Calculations on a film of Mo2B on CdTe(001) with r²SCAN with HSE06 band edges (remark: this method failed its lab check) yield an n-type Schottky barrier of 0.12 eV and a p-type Schottky barrier of 1.13 eV.